formula & symmetry & functional & result \\
\hline
SrYAgSe3 & Cmcm & DFT-PBEsol & cell volume 590.8 Å³; number of atoms in the cell 24 \\
TaVO4 & Pmc21 & MACE-MPA-0 (machine-learned potential) & cell volume (Z = 2) 153.6 Å³; volume per atom 12.80 Å³ \\
Ba8Co6Nb2O23 & P1 & r2SCAN+U & cell volume 528.1 Å³; number of atoms in the cell 39; volume per atom 13.54 Å³ \\
MnPtO4 & I41md & BEEF-vdW & cell volume 251.5 Å³; number of atoms in the cell 24 \\
Sr2Rh & Pnma & DFT (r2SCAN) & cell volume (Z = 4) 360.7 Å³ \\
IrVO4 & P21/c & hybrid DFT (HSE06) & cell volume (Z = 2) 121.7 Å³; volume per atom 10.14 Å³ \\
ZrCu4Al & F-43m & PET-MAD-S 1.6 (machine-learned potential) & cell volume 331.8 Å³; number of formula units Z 4 \\
MnMo17S36 & Amm2 & r2SCAN+rVV10 & cell volume (Z = 2) 1946 Å³ \\
zinc-blende AlAs & F-43m & DFT (r2SCAN) & cell volume (Z = 4) 183.6 Å³; volume per atom 22.95 Å³ \\
V3Pd2 & I4/mmm & vdW-DF3-opt1 & cell volume 137.1 Å³; number of formula units Z 2; volume per atom 13.71 Å³ \\
Sc2BiTe & C2/m & optPBE-vdW & cell volume 214.2 Å³; number of atoms in the cell 8 \\
BaIn2O4 & P21/c & r2SCAN+rVV10 & cell volume 819.3 Å³; number of formula units Z 8 \\
scheelite-type YVO4 & - & DFT-PBEsol & cell volume 278.9 Å³; number of atoms in the cell 24 \\
Ni3GeO8 & R-3m & DFT (r2SCAN) & cell volume (hexagonal axes) 368.6 Å³; number of atoms in the cell 36 \\
Fe5O8 & C2/m & DFT (r2SCAN) & cell volume 258.7 Å³; number of atoms in the cell 26 \\
CaPtZn4 & F-43m & DFT (r2SCAN) & cell volume 372.5 Å³; number of atoms in the cell 24 \\